{"formula": "Ta5NbRu6", "sg": "Immm", "xc": "r²SCAN", "niobium electric field gradient (Vzz) [×10²¹ V/m²]": -0.79, "EFG asymmetry parameter η at the Nb site": 0.95, "abs(CQ) for Nb [MHz]": 6.11, "frequency of the uppermost Nb NQR line [MHz]": 0.939}
{"formula": "YNb6Sn6", "sg": "Immm", "xc": "r²SCAN", "yttrium electric field gradient (Vzz) [×10²¹ V/m²]": -3.34, "EFG asymmetry parameter η at the Y site": 0.32}
{"formula": "CaCoTeO6", "sg": "Cc", "xc": "r²SCAN+U", "calcium electric field gradient (Vzz) [×10²¹ V/m²]": -1.93, "EFG asymmetry parameter η at the Ca site": 0.21, "abs(CQ) for Ca [MHz]": 1.91, "frequency of the uppermost Ca NQR line [MHz]": 0.407, "cobalt electric field gradient (Vzz) [×10²¹ V/m²]": -17.1, "EFG asymmetry parameter η at the Co site": 0.07}
{"formula": "Nb₆Ru₅Cu", "sg": "Immm, #71", "xc": "r²SCAN", "copper electric field gradient (Vzz) [×10²¹ V/m²]": 1.73, "EFG asymmetry parameter η at the Cu site": 0.14, "abs(CQ) for Cu [MHz]": 9.19, "frequency of the uppermost Cu NQR line [MHz]": 4.61}
{"formula": "MgInPuCl₆", "sg": "P-31c, #163", "xc": "r²SCAN+U", "magnesium electric field gradient (Vzz) [×10²¹ V/m²]": -0.065, "EFG asymmetry parameter η at the Mg site": 0.58, "abs(CQ) for Mg [MHz]": 0.312, "frequency of the uppermost Mg NQR line [MHz]": 0.089, "indium electric field gradient (Vzz) [×10²¹ V/m²]": -0.94, "EFG asymmetry parameter η at the In site": 0.27}
{"formula": "ScPt₂B", "sg": "P6₂22, #180", "xc": "r²SCAN", "scandium electric field gradient (Vzz) [×10²¹ V/m²]": -3.00, "EFG asymmetry parameter η at the Sc site": 0.73, "abs(CQ) for Sc [MHz]": 15.9, "frequency of the uppermost Sc NQR line [MHz]": 3.22, "boron electric field gradient (Vzz) [×10²¹ V/m²]": 1.19}
{"formula": "α-VO(TeO₃)", "xc": "r²SCAN+U", "vanadium electric field gradient (Vzz) [×10²¹ V/m²]": 2.83, "EFG asymmetry parameter η at the V site": 0.64, "abs(CQ) for V [MHz]": 3.56, "frequency of the uppermost V NQR line [MHz]": 0.731, "tellurium electric field gradient (Vzz) [×10²¹ V/m²]": -42.7, "EFG asymmetry parameter η at the Te site": 0.21}
{"formula": "SrPdF4", "sg": "Fddd", "xc": "r²SCAN", "strontium electric field gradient (Vzz) [×10²¹ V/m²]": -3.09, "EFG asymmetry parameter η at the Sr site": 0.31, "abs(CQ) for Sr [MHz]": 22.8, "frequency of the uppermost Sr NQR line [MHz]": 3.76, "fluorine electric field gradient (Vzz) [×10²¹ V/m²]": 12.7, "EFG asymmetry parameter η at the F site": 0.11}
{"formula": "Sc2AgAl8", "sg": "P4/mmm", "xc": "r²SCAN", "scandium electric field gradient (Vzz) [×10²¹ V/m²]": -0.26, "EFG asymmetry parameter η at the Sc site": 0.00, "abs(CQ) for Sc [MHz]": 1.38, "frequency of the uppermost Sc NQR line [MHz]": 0.295, "silver electric field gradient (Vzz) [×10²¹ V/m²]": 2.97, "EFG asymmetry parameter η at the Ag site": 0.00}
{"formula": "AgCuMnCl₆", "sg": "C2/c, #15", "xc": "r²SCAN+U", "silver electric field gradient (Vzz) [×10²¹ V/m²]": 4.55, "EFG asymmetry parameter η at the Ag site": 0.27, "copper electric field gradient (Vzz) [×10²¹ V/m²]": -14.8, "EFG asymmetry parameter η at the Cu site": 0.00, "abs(CQ) for Cu [MHz]": 78.9, "frequency of the uppermost Cu NQR line [MHz]": 39.4}
{"formula": "C₁₂H₉FN₂O", "sg": "Cc, #9", "xc": "r²SCAN+rVV10", "oxygen electric field gradient (Vzz) [×10²¹ V/m²]": -15.2, "EFG asymmetry parameter η at the O site": 0.16, "abs(CQ) for O [MHz]": 9.42, "frequency of the uppermost O NQR line [MHz]": 2.81, "fluorine electric field gradient (Vzz) [×10²¹ V/m²]": 27.3, "EFG asymmetry parameter η at the F site": 0.16}
{"formula": "MnPd14Sb", "sg": "P4/mmm", "xc": "r²SCAN", "manganese electric field gradient (Vzz) [×10²¹ V/m²]": -0.59, "EFG asymmetry parameter η at the Mn site": 0.00, "abs(CQ) for Mn [MHz]": 4.69, "frequency of the uppermost Mn NQR line [MHz]": 1.41, "antimony electric field gradient (Vzz) [×10²¹ V/m²]": -3.23, "EFG asymmetry parameter η at the Sb site": 0.00}
{"formula": "LaHS", "sg": "P6₃/mmc, #194", "xc": "r²SCAN", "lanthanum electric field gradient (Vzz) [×10²¹ V/m²]": 9.44, "EFG asymmetry parameter η at the La site": 0.00, "abs(CQ) for La [MHz]": 47.0, "frequency of the uppermost La NQR line [MHz]": 10.1, "hydrogen electric field gradient (Vzz) [×10²¹ V/m²]": -0.41, "EFG asymmetry parameter η at the H site": 0.00}
{"formula": "NiPt₃Zn₄", "sg": "I4/mmm, #139", "xc": "r²SCAN", "nickel electric field gradient (Vzz) [×10²¹ V/m²]": 2.02, "EFG asymmetry parameter η at the Ni site": 0.00, "abs(CQ) for Ni [MHz]": 7.91, "frequency of the uppermost Ni NQR line [MHz]": 3.95, "zinc electric field gradient (Vzz) [×10²¹ V/m²]": -2.16, "EFG asymmetry parameter η at the Zn site": 0.71}
{"formula": "Ta₃Rh₂Ir", "sg": "P4/mmm, #123", "xc": "r²SCAN", "rhodium electric field gradient (Vzz) [×10²¹ V/m²]": 2.14, "EFG asymmetry parameter η at the Rh site": 0.00}
{"formula": "Pd3Pt4In2", "sg": "C2/m", "xc": "r²SCAN", "indium electric field gradient (Vzz) [×10²¹ V/m²]": -2.54, "EFG asymmetry parameter η at the In site": 0.38, "abs(CQ) for In [MHz]": 47.4, "frequency of the uppermost In NQR line [MHz]": 7.81}